Simulation summary

| crystal | space group | case | functional | remark | result |
|---|---|---|---|---|---|
| Cu2HgSSiTe3 | Cm | point defect Te(S), in the growth that favours it most | r2SCAN+rVV10 with HSE06 band edges | Its formation energy is below zero at every Fermi level, so either the crystal takes up this defect in bulk, or a competing phase that would limit it isn't listed | ΔEf(q = 0) with the Fermi energy at the VBM -0.17 eV |
| C12H15ClFN | P21 | - | r2SCAN+rVV10 | - | Vzz(N) 3.15 ×10²¹ V/m²; (Vxx − Vyy)/Vzz at the N site 0.79; magnitude of the N quadrupole coupling constant 1.56 MHz; highest ν_NQR(N) 1.47 MHz; Vzz(Cl) -2.42 ×10²¹ V/m²; (Vxx − Vyy)/Vzz at the Cl site 0.17 |
| Mo2C (101) (Pbcn)/BaH2 (001) (Pnma) interface | - | - | r2SCAN+rVV10 with HSE06 band edges | this method failed a lab check: a barrier's change between two metals on one substrate | electron barrier height 0.66 eV; hole barrier height 3.22 eV |
| Ag4Sc5Zn | P4/mmm | (101) surface, 13.2 Å film | HSE06 hybrid DFT | doubtful: it includes the strain energy of another functional's geometry | γ_surf 1.46 J m-2 |
| Al2Ga7Zn2 | C2/m | - | r2SCAN meta-GGA | - | interband part of Im ε(ω) at a photon energy of 3 eV 8.6; interband part of Im ε(ω) at a photon energy of 5 eV 1.8 |
| AlAuTa | I4mm | - | DFT (PBEsol) | - | elastic stiffness constant C13 155.6 GPa; elastic stiffness constant C33 192.7 GPa; elastic stiffness constant C44 109.9 GPa; Drude ħω_p (rms average over x, y and z) 4.235 eV; ab-plane unscreened plasma frequency 4.652 eV; unscreened plasma frequency along c 3.243 eV |
| AsCeP4 | P21/m | - | HSE06 hybrid DFT | - | theoretical electronic band gap 0.60 eV |
| ZrSe3/HgI2 bilayer | - | - | HSE06 with r2SCAN's spin-orbit shift | - | theoretical band gap of HgI2 2.56 eV; theoretical band gap of ZrSe3 1.22 eV |
| Mo3O12Rb2Th | C2/c | - | r2SCAN meta-GGA | - | dimensionless Fröhlich coupling strength for electrons 11.6; effective LO phonon energy ħω_LO 42 meV |
| Zr77P23 amorphous alloy (at.%) | - | - | r2SCAN meta-GGA | a learned potential made the glass; this method failed its lab check | thermal conductivity k at 300 K 4.45 W/(m·K); electronic thermal conductivity at 300 K 3.92 W/(m·K); vibrational thermal conductivity at 300 K 0.53 W/(m·K) |
| Bi2Ir2O7 (111) (Fd-3m)/TiSi (001) (Pnma) interface | - | - | r2SCAN+rVV10 | - | work of separation per unit area 3.12 J m-2; shortest interatomic distance across the interface 1.71 angstrom; Φ(Bi2Ir2O7) − Φ(TiSi) -0.0888 eV |
| CuPS4Sr | I-4 | - | r2SCAN+rVV10 and r2SCAN | - | dimensionless Fröhlich coupling strength for electrons 4.04; electron polaron binding energy 79 meV; effective LO phonon energy ħω_LO 19 meV |
| Cu4Hg5Mn | P4/mmm | +2.4% biaxial strain in the (001) plane | DFT (PBEsol) | - | V/N 16.2 Å³/atom |
| As4Ba3Li4 | Immm | at 300 K | r2SCAN meta-GGA | - | single-grain lattice thermal conductivity κl (a axis, 100 nm grain) 1.5 W/(m·K); grain-interior phonon thermal conductivity parallel to b at 100 nm grain size 1.1 W/(m·K); c-axis lattice thermal conductivity of a single 100 nm grain 0.82 W/(m·K) |
| Br7Ce2Cs | Pnma | - | r2SCAN+U | - | single-crystal elastic constant C44 7.5 GPa; single-crystal elastic constant C55 4.8 GPa; single-crystal elastic constant C66 1.4 GPa |
| C22H18N4O6 | P-1 | - | r2SCAN+rVV10 | - | m*_DOS (electrons) 2.5 m_0; effective density of states at the conduction band edge at 300 K 1e+20 cm^-3; energy separation to the next conduction band 0.12 eV; effective mass of a hole (m*h) 5.7 m_0; density of states effective mass of holes 3.9 m_0; effective density of states in the valence band at 300 K 1.9e+20 cm^-3 |